LiH₇S₄O₁₆ [P1̄] by r2SCAN+rVV10 -> unit cell volume (28 atoms) 294.6 Å³
Ti₂CN [P3m1] by GFN1-xTB (tight binding) -> unit cell volume 115.7 Å³, number of atoms in the cell 12, volume per atom 9.641 Å³
Rh₄Y₃ [R3̄] by r2SCAN meta-GGA -> unit cell volume (hexagonal axes, 42 atoms) 791.7 Å³
Ti₆Ca₂O₁₁N₂ [Cm] by r2SCAN meta-GGA -> unit cell volume 512.0 Å³, number of atoms in the cell 42
AlGaIn₂As₄ [Cm] by SevenNet-l3i5 (machine-learned potential) -> unit cell volume 425.5 Å³, number of atoms in the cell 16
Pt₂Te₂SeS [P3m1] by PBE+D3(BJ) -> unit cell volume 125.7 Å³, number of formula units Z 1
Co₃Mo [R3̄m] by DFT (PBEsol) -> unit cell volume (hexagonal axes, Z = 9) 400.8 Å³
zinc-blende mercury(II) telluride by DFT (PBEsol) -> unit cell volume (8 atoms) 278.2 Å³
Ag₃K₃P₂ [R3̄m] by r2SCAN+D4 -> unit cell volume (hexagonal axes) 623.2 Å³, number of atoms in the cell 24
KHBr2 [I4/mcm] by DFT (PBEsol) -> unit cell volume (16 atoms) 430.1 Å³
AgBSe₂ [C2/m] by PET-OMat-S (machine-learned potential) -> unit cell volume (16 atoms) 338.6 Å³
GeSi₃O₈ [C2] by SevenNet-0+D3(BJ) (machine-learned potential) -> unit cell volume 335.9 Å³, number of formula units Z 2, volume per atom 13.99 Å³
Cu3Si [P63/mmc] by r2SCAN meta-GGA -> unit cell volume 93.36 Å³, number of atoms in the cell 8
TaNbRu [Fmm2] by MACE-MPA-0 (machine-learned potential) -> unit cell volume 199.8 Å³, number of atoms in the cell 12
Au₂LaSrP₂ [P3̄m1] by PET-OMAD-S (machine-learned potential) -> unit cell volume 133.3 Å³, number of formula units Z 1
Ni₄In [Immm] by r2SCAN meta-GGA -> unit cell volume 123.7 Å³, number of atoms in the cell 10